Computed values

compound	space group	method	formation energy per atom [eV/atom]
BaSr4Au2O8	I4/mmm	DFT (r2SCAN)	-2.19
IrCu	Pm-3m	optB86b-vdW	0.31